Simulation summary

Formula & Space group & Theory & Remark & Result \\
\hline
K2SrNiN6O12 & #202 & B3LYP & - & magnetic moment 2.00 μB per formula unit \\
L21 CrCo2Al & - & optB86b-vdW & - & magnetic moment 3.00 μB per formula unit \\
CaNiIn2O5 & #63 & r2SCAN+U & - & total magnetic moment per formula unit 0.00 μB \\
CrRh3O6 & #146 & HSE06 hybrid DFT & the magnetic order is undecided & total spin moment 3.0 μB/formula unit \\
NiVBr6 & #162 & r2SCAN+U+rVV10 & - & magnetic moment per formula unit 3.00 μB \\
Cs2NpBr6 & #225 & PBEsol+SOC & other calculations of this phase find no net moment & magnetic moment 2.68 μB per formula unit \\
Li2Ga3AlAs2Te4 & #8 & r2SCAN+rVV10 & - & magnetic moment 0.00 μB per formula unit \\
K2MgTe2 & Ibam & r2SCAN+rVV10 & - & net moment 0.00 μB/formula unit \\
Ni3SnO5 & #15 & r2SCAN+U+rVV10 & - & net magnetic moment 0.00 μB per formula unit \\
K2SrNpCl8 & #10 & r2SCAN+rVV10 & - & magnetic moment 3.0 μB/formula unit \\
ZrPO3N & C2/m & r2SCAN+D4 & - & net moment per formula unit 0.00 μB \\
TiRuAl2Si2 & #22 & r2SCAN meta-GGA & - & net moment 0.00 μB/formula unit \\
MnNiF6 & #148 & PBEsol+SOC & - & total magnetic moment 5.00 μB/formula unit \\
Rb2PdS2 & #71 & optB86b-vdW & - & net moment 0.00 μB/formula unit \\
CoRu & #123 & DFT-LDA & doubtful & magnetic moment 0.00 μB per formula unit \\
LiVMoO6 & P21/m & r2SCAN+rVV10 & - & total spin moment per formula unit 0.00 μB \\
Sc3CrO6 & #148 & revPBE+D3 & in its own antiferromagnetic order & net magnetic moment 0.00 μB per formula unit \\
YFe2SiB & #107 & r2SCAN meta-GGA & - & total magnetic moment per formula unit 0.00 μB \\
La5Ir2O12 & #12 & r2SCAN meta-GGA & - & total magnetic moment 0.00 μB/formula unit \\
TaOBr3 & C2/m & r2SCAN meta-GGA & - & magnetic moment 0.00 μB/formula unit \\
AcFeO3 & Imma & r2SCAN meta-GGA & - & total magnetic moment per formula unit 0.00 μB \\
Ta2BeB6 & #191 & DFT (PBE) & - & magnetic moment 0.00 μB/formula unit \\
Mg4Zr5Zn & #99 & r2SCAN meta-GGA & - & magnetic moment per formula unit 0.17 μB \\
AlPO4 & #8 & DFT (PBE) & - & net magnetic moment 0.00 μB per formula unit \\